Holes in ordered Ba₀.₅Sr₁.₅Si [Pmc2₁] was studied in HSE06 + spin-orbit coupling, where its Seebeck coefficient at 300 K (doping 1e+18 per cm³) equals 421 μV/K, its Seebeck coefficient at 300 K (doping 1e+19 per cm³) equals 229 μV/K and its Seebeck coefficient at 300 K (doping 1e+20 per cm³) equals 79 μV/K.
Within HSE06 + spin-orbit coupling, electron carriers in AlAgSiSe₄ [I4̄] is found to have a Seebeck coefficient at 300 K (doping 1e+18 per cm³) of -329 μV/K, a Seebeck coefficient at 300 K (doping 1e+19 per cm³) of -150 μV/K, a Seebeck coefficient at 300 K (doping 1e+20 per cm³) of -69 μV/K and a Seebeck coefficient at 300 K (doping 1e+21 per cm³) of -43 μV/K.
Within r2SCAN + spin-orbit coupling, holes in ScAgP₂Se₆ [P3̄1c] is found to have a Seebeck coefficient at 300 K (doping 1e+18 per cm³) of 684 μV/K, a Seebeck coefficient at 300 K (doping 1e+19 per cm³) of 486 μV/K, a Seebeck coefficient at 300 K (doping 1e+20 per cm³) of 289 μV/K and a Seebeck coefficient at 300 K (doping 1e+21 per cm³) of 100 μV/K.
Within r2SCAN + spin-orbit coupling, electrons in elpasolite Cs2NaScF6 [Fm-3m] (remark: The electrons are so heavy that they may hop rather than move in bands, which the calculation assumes) is found to have a Seebeck coefficient at 300 K (doping 1e+18 per cm³) of -852 μV/K, a Seebeck coefficient at 300 K (doping 1e+19 per cm³) of -654 μV/K, a Seebeck coefficient at 300 K (doping 1e+20 per cm³) of -456 μV/K and a Seebeck coefficient at 300 K (doping 1e+21 per cm³) of -259 μV/K.